Calculated properties

r2SCAN meta-GGA predicts that tetragonal VIr3Ga2 [P4/mmm, No. 123] (remark: metallic, and in good metals electrons carry most of the heat) has a bulk-to-shear modulus ratio of 2.45, a P-wave velocity VP of 5.06 km/s, a transverse sound velocity of 2.60 km/s, a Debye velocity of 2.91 km/s, a characteristic Debye temperature Θ of 361 K and a minimum lattice thermal conductivity κ_min of 0.99 W/mK. r2SCAN+rVV10 gives the Nb(110)/ML PtS2 junction (remark: the sheet didn't stay whole) an unrelaxed work of separation W_sep of 5.440 J/m^2, an interlayer distance of 1.817 angstrom, a contact work function of 4.715 eV and a sheet-induced vacuum level shift of 0.907 eV. r2SCAN meta-GGA gives tetragonal Ir5ZnAl4 [P4/mmm, No. 123] an average Bader volume of Ir of 21.6 Å³, an average Bader volume of Zn of 9.6 Å³ and an average Bader volume of Al of 4.1 Å³. r2SCAN meta-GGA predicts that orthorhombic LuRhAl [Pnma, No. 62] has an EFG tensor eigenvalue Vzz for Al of -1.40 ×10²¹ V/m², an EFG asymmetry parameter η at the Al site of 0.25, a magnitude of the Al quadrupole coupling constant of 4.98 MHz and an Al NQR frequency ν_NQR (highest line) of 1.47 MHz.